When orthorhombic InZn2Ti2 [Cmmm, no. 65] is calculated with the RPA on formation and cohesion (on r2SCAN's orbitals), the RPA cohesive energy is 2.98 eV/atom.
When hexagonal Co2CaH6 [P6/mmm, no. 191] is calculated with the RPA on formation and cohesion (on r2SCAN's orbitals), the RPA cohesive energy is 2.79 eV/atom.